Computed values

With PET-MAD-S 1.6 (machine-learned potential), we obtain for AgCd₂AlS₄ (space group I-42m) a formation energy of -0.89 eV per atom.